DFT results

PET-MAD-S 1.6 (machine-learned potential) gives Sr3Zn2P4 (C2/m) a unit cell volume of 410.9 Å³, a number of atoms in the cell of 18 and a volume per atom of 22.83 Å³. r2SCAN predicts that Rb2KScH6 (Fm-3m, No. 225) has a unit cell volume (Z = 4) of 758.8 Å³. r2SCAN gives Nb8V2Mo (C2/m, No. 12) a unit cell volume (Z = 2) of 372.8 Å³. r2SCAN gives SrAu2Zn2In (P-3m1, No. 164) a unit cell volume (6 atoms) of 129.7 Å³ and a volume per atom of 21.61 Å³. r2SCAN predicts that Lu8Zr7N6 (R-3m, No. 166) has a unit cell volume (hexagonal axes) of 1152 Å³ and a number of atoms in the cell of 63. r2SCAN gives CsNaWOF6 (Cmc21) a unit cell volume (40 atoms) of 644.4 Å³. r2SCAN gives Sr4Au2AsP (P2/m, No. 10) a unit cell volume of 255.8 Å³ and a number of formula units Z of 1. HSE06 predicts that RuCoCuAl (P4mm, No. 99) (remark: doubtful) has a unit cell volume (Z = 1) of 51.52 Å³.